First-principles data

compound  space group  case  observed  functional  remark  result
hexagonal Pd2La2GeAs  P-6m2  at 2 GPa  -  PET-OMAD-S (machine-learned potential)  -  average volume per atom 21 A^3/atom
monoclinic SnZn2Rb2Te4  C2/m  -  -  r2SCAN+rVV10  -  electron effective mass along a 0.23 m0; electron mass parallel to the b-axis 0.25 m0; effective electron mass along c* 21 m0
Y5Ru2Sn  I4/mcm  99Ru Mössbauer spectrum  -  r2SCAN meta-GGA  -  Ru IS vs. Ru metal 0.21 mm/s; Ru quadrupole coupling constant -0.51 mm/s; EFG V_zz (Ru) -6.53 ×10²¹ V/m²; EFG asymmetry parameter η at the Ru site 0.13
tetragonal InCd2AgSe4  I-42m  cadmium-on-silver antisite defect (Cd_{Ag}), in the growth that favours it most  -  r2SCAN+rVV10 with HSE06 band edges  -  defect formation energy with E_F halfway between the VBM and CBM -0.13 eV
orthorhombic VLiPO  Pmma  -  -  DFT (PBEsol)  -  E_form -1.4 eV/atom
monoclinic AuI  C2/m  -  -  rev-vdW-DF2  -  minimum optical phonon frequency ω_min at the Γ point (imaginary modes negative) 31.41 1/cm
tetragonal FeTi2Zr  P4/mmm  -  -  r2SCAN meta-GGA  -  density of electronic states at ε_F 1.14 per eV per atom
monoclinic TiBaS3  P21/m  -  -  r2SCAN+rVV10  -  EFG V_zz (Ba) 7.86 ×10²¹ V/m²; EFG asymmetry parameter η at the Ba site 0.27; Ba quadrupolar coupling constant C_Q (absolute value) 44.9 MHz; highest nuclear quadrupole resonance frequency of barium 22.7 MHz; EFG V_zz (Ti) 1.72 ×10²¹ V/m²; EFG asymmetry parameter η at the Ti site 0.62
orthorhombic InY2La  Imm2  -  -  r2SCAN meta-GGA  -  EFG V_zz (La) 16.0 ×10²¹ V/m²; EFG asymmetry parameter η at the La site 0.57; La quadrupolar coupling constant C_Q (absolute value) 79.6 MHz; highest nuclear quadrupole resonance frequency of lanthanum 16.5 MHz; EFG V_zz (In) -1.49 ×10²¹ V/m²; EFG asymmetry parameter η at the In site 0.77
rhombohedral InNaTe2  R-3m  -  -  HSE06 with spin-orbit coupling  -  computed E_g 0.3 eV
orthorhombic Sn4Pd  Ccce  -  -  r2SCAN meta-GGA  without LO-TO splitting  top zone-centre optical mode 157 1/cm
monoclinic LaCsGe2O6  C2/c  -  -  r2SCAN meta-GGA  -  average electron effective mass 0.52 m0
orthorhombic AuRhLa2  Amm2  -  -  DFT (PBEsol)  -  E_form -0.7 eV/atom
trigonal AlW2(01-11) surface  P-3m1  -  -  r2SCAN meta-GGA  -  r2SCAN energy change on adsorption of N2 without dissociation -1.04 eV
tetragonal Bi2HgSn2  I4/mmm  -  -  r2SCAN meta-GGA  -  E_form 0.2 eV/atom
CsPbBO3  P213  -  -  r2SCAN meta-GGA  -  B–O nearest-neighbor distance 1.38 Å; Pb–O nearest-neighbor distance 2.24 Å; Cs–O nearest-neighbor distance 3.01 Å
trigonal ScAgSe2  P3m1  -  ScAgSe2 (orthorhombic, AgErSe2 type, P212121): density 5.33 g/cm³ (X-ray density)  r2SCAN+rVV10  -  density ρ 5.50 g/cc; energy above the lowest-energy combination of other phases 38 meV/atom; cohesive energy of the solid 4.44 eV/atom
černýite (SnCdCu2S4)  -  antimony atom occupying a tin lattice site (Sb_{Sn})  -  r2SCAN with HSE06 band edges  -  no-phonon line energy for hole trapping by the defect in charge state 0 0.71 eV; reorganisation energy λ for hole capture by a centre of charge 0 0.21 eV; average phonon energy for hole capture in charge state 0 29 meV; Huang–Rhys factor (lower bound) for hole capture in the 0 charge state 7.2; classical activation energy for non-radiative capture of a hole by the defect with charge 0 0.30 eV; peak photon energy emitted if hole capture by the 0 charge state is radiative 0.50 eV
triclinic C14H26MnO20S2  P-1  -  -  r2SCAN + spin-orbit coupling  -  spin magnetisation 0.10 T
cubic PdLaSb  F-43m  -  -  r2SCAN meta-GGA  -  average electron effective mass 0.49 m0
monoclinic AgTl3K2Br6  C2/m  -  -  r2SCAN+rVV10  -  n-type DOS effective mass 0.37 m0; conduction-band effective DOS at 300 K 5.8e+18 per cm³; energy difference between the first and second conduction bands 0.71 eV; m_h* 2.2 m0; hole density-of-states effective mass 5.5 m0; effective density of states at the valence band edge at 300 K 3.2e+20 per cm³
TaN (11-20) (P-62m)/zircon-type HfSiO4 (110) interface  -  -  -  r2SCAN+rVV10  -  closest atomic contact across the interface 1.73 Å
monoclinic C8H4F3N  P21/c  -  -  r2SCAN+rVV10  -  E_above_hull 314 meV/atom; cohesive energy of the solid 5.29 eV/atom; density ρ 1.67 g/cc
monoclinic WMn2MgO6  P21/c  -  -  r2SCAN+U  -  Weiss constant θ -85 K